| Crystal | Symmetry | Functional | Result |
|---|---|---|---|
| Ge2 Nb2 Ta1 | P4/mbm, tetragonal | r²SCAN | shear modulus 94.9 GPa; Young's modulus 245 GPa; Poisson ratio 0.29; density 10.2 g/cm³; hydrostatic bulk modulus 193 GPa; universal anisotropy index 0.36 |
| Ag1 Cu2 Mg3 Y3 | P-62m, hexagonal | r²SCAN | shear modulus 21.1 GPa; Young's modulus 57.0 GPa; Poisson ratio 0.35; density 4.80 g/cm³; hydrostatic bulk modulus 62.5 GPa; universal anisotropy index 1.5 |
| La1 Pd1 Pt4 | P-6m2, hexagonal | r²SCAN | shear modulus 73.4 GPa; Young's modulus 194 GPa; Poisson ratio 0.33; density 15.3 g/cm³; hydrostatic bulk modulus 185 GPa; universal anisotropy index 0.09 |
| V5Ga3 | I-4m2 | r²SCAN | shear modulus 64.2 GPa; Young's modulus 171 GPa; Poisson ratio 0.33; density 7.07 g/cm³; hydrostatic bulk modulus 171 GPa; universal anisotropy index 4.2 |
| Ba3 O9 Ti1 Zr2 | P-3m1, trigonal | r²SCAN | shear modulus 105 GPa; Young's modulus 260 GPa; Poisson ratio 0.24; density 6.17 g/cm³; hydrostatic bulk modulus 168 GPa; universal anisotropy index 0.01 |
| Ac1 Hg1 Tl1 | P63mc, hexagonal | GGA-PBEsol | shear modulus 29 GPa; Young's modulus 74 GPa |
| S1 Y1 Zr1 | P4/nmm, tetragonal | r²SCAN | shear modulus 49.4 GPa; Young's modulus 125 GPa; Poisson ratio 0.26; density 5.17 g/cm³; hydrostatic bulk modulus 88.3 GPa; universal anisotropy index 1.3 |
| Cd2 Ge1 Se4 | I-42m, tetragonal | r²SCAN+rVV10 | shear modulus 13 GPa; Young's modulus 34 GPa |